First-principles data

At the r2SCAN meta-GGA level, Ba₂CeO₆Sb [No. 12] (remark: the magnetic order is undecided) shows a total magnetic moment per atom of 0.10 μB per atom.

According to r2SCAN meta-GGA, Mn₂N₄Zr [No. 227] has a total magnetic moment per atom of 0.86 μB per atom.

According to r2SCAN+rVV10, BaPTl [No. 194] has a total magnetic moment per atom of 0.00 μB per atom.

At the r2SCAN meta-GGA level, Cs2KCo2F9 [P63/mmc] shows a total magnetic moment per atom of 0.57 μB per atom.

According to r2SCAN+rVV10, N₂SbTh₂ [No. 139] has a total magnetic moment per atom of 0.00 μB per atom.

According to r2SCAN+rVV10, Li₄Si₃Zn [No. 156] has a total magnetic moment per atom of 0.00 μB per atom.

At the r2SCAN+U+rVV10 level, KCr2F5 [P21/m] shows a total magnetic moment per atom of 0.00 μB per atom.

At the r2SCAN+U level, Cl₃CoO₂ [No. 63] shows a total magnetic moment per atom of 0.00 μB per atom.

According to r2SCAN meta-GGA, rhombohedral CsF₃Pb has a total magnetic moment per atom of 0.00 μB per atom.

At the r2SCAN meta-GGA level, K2NiC2 [P-3m1] shows a total magnetic moment per atom of 0.00 μB per atom.

At the r2SCAN meta-GGA level, Al₄Ba [No. 139] shows a total magnetic moment per atom of 0.00 μB per atom.

At the r2SCAN+U level, FeLiNi₂O₄ [No. 139] shows a total magnetic moment per atom of 0.00 μB per atom.